According to PET-OMat-S+D3(BJ) (machine-learned potential), a sheet of TiS2I2 in P-1 (1 layer) has a cleavage energy of 0.29 J/m2. At the rVV10 level, a sheet of HfNAt in Pmmn (1 layer) shows a cleavage energy of 0.35 J/m2. At the rVV10 level, a 2D slab of beta-As₂Te₃ (3 layers thick) shows a cleavage energy of 0.49 J/m2. According to BEEF-vdW, a sheet of LuH2Br in R-3m (1 layer) has a cleavage energy of 0.19 J/m2.